RbNbO3 (P4mm) by SCAN (remark: doubtful) → hole mass (harmonic mean over directions) 1.624 m_e
InAl2N3 (I-4m2), -3% biaxial strain in the (001) plane by GLLB-SC (remark: doubtful) → hole mass (harmonic mean over directions) 0.643 m_e
ordered Li₂Se₀.₇₅S₀.₂₅ (Pm-3m, No. 221) by r²SCAN+rVV10 → hole mass (harmonic mean over directions) 0.632 m_e
Ga₂AlP₂As (I-4m2, No. 119) by PBEsol → hole mass (harmonic mean over directions) 0.217 m_e, shear modulus (Hill average) 47.24 GPa, Young's modulus (Hill average) 118.5 GPa, elastic constant C11 153.0 GPa, elastic constant C12 30.33 GPa
aluminium nitride (AlN) (P6₃/mmc, No. 194) by r²SCAN+rVV10 → hole mass (harmonic mean over directions) 1.957 m_e
zincblende Si₀.₅Ge₀.₅, biaxially strained by -0.5% in the (001) plane by WC → hole mass (harmonic mean over directions) 0.148 m_e
rutile hafnium dioxide by PBEsol → hole mass (harmonic mean over directions) 1.944 m_e
3C-carborundum, +2.4% [110] uniaxial strain by MS2 → hole mass (harmonic mean over directions) 0.499 m_e, energy relative to the unstrained cell 8.459 meV/atom, uniaxial stress, positive in tension 10.89 GPa [experimental value: unstrained SiC (3C, F-43m): hole mass 0.45 m_e]